Al5GaSb4As2 (No. 6) by r2SCAN meta-GGA -> volume of the conventional unit cell 325.0 Å³, number of atoms in the cell 12, volume per atom 27.08 Å³